Q: What does DFT-r2SCAN give for Y5MgAg4 [P4/mmm]?
A: The spectral extent of optical hyperbolicity is 0.00 eV and the mean ε2 over 800–2500 nm (interband only, no Drude term) is 31.

Task: estimate the DFT-r2SCAN result for ScCu₃ [R3̄m, rhombohedral].
Answer: spectral extent of optical hyperbolicity 0.00 eV and mean ε2 over 800–2500 nm (interband only, no Drude term) 39

Task: estimate the DFT-r2SCAN result for Ti₆NbZn [P4/mmm, tetragonal].
Answer: spectral extent of optical hyperbolicity 0.00 eV and mean ε2 over 800–2500 nm (interband only, no Drude term) 48

Task: estimate the DFT-r2SCAN result for Cu₆Zn₅Ge [P2/m, monoclinic].
Answer: spectral extent of optical hyperbolicity 0.00 eV and mean ε2 over 800–2500 nm (interband only, no Drude term) 40

Task: estimate the DFT-r2SCAN result for La2Pd4Ga3Sb [P-4m2].
Answer: spectral extent of optical hyperbolicity 0.00 eV and mean ε2 over 800–2500 nm (interband only, no Drude term) 41

Q: What does DFT-r2SCAN give for Li₃Pt₂As [I4₁/amd, tetragonal]?
A: The spectral extent of optical hyperbolicity is 0.00 eV and the mean ε2 over 800–2500 nm (interband only, no Drude term) is 30.

Task: estimate the DFT-r2SCAN result for Zr₂Pd₄Zn₃ [C2/m, monoclinic].
Answer: spectral extent of optical hyperbolicity 0.00 eV and mean ε2 over 800–2500 nm (interband only, no Drude term) 38

Q: What does DFT-r2SCAN give for CaNiGa₄ [Cmcm, orthorhombic]?
A: The spectral extent of optical hyperbolicity is 0.00 eV and the mean ε2 over 800–2500 nm (interband only, no Drude term) is 46.